Crystal, Symmetry, System, Theory, Result
NiYB₂, No. 38, P = 4 GPa, OFR2, theoretical E_gap 0.00 eV
Ba2Ta15O32, R-3, -, r2SCAN, ρ_calc 9.30 g/cm3; signed distance to the hull of all other phases (positive above) -17 meV atom⁻¹; atomization energy per atom 7.39 eV per atom; total DOS at the Fermi energy 0.20 per eV per atom
La6CoNiSn2, I4/mmm, -, r2SCAN, 450 nm reflectance 54 %; 550 nm reflectance 48 %; 633 nm reflectance 47 %; 650 nm reflectance 48 %
Cs2Ni3Se4, Fmmm, -, r2SCAN and r2SCAN+rVV10, electronic dielectric constant 7.04; ionic dielectric constant 2.03; refraction index 2.65; birefringence 0.671; reflectance in the transparent region below the gap 0.205; electronic contribution to the polarizability 37.3 Å³ per formula unit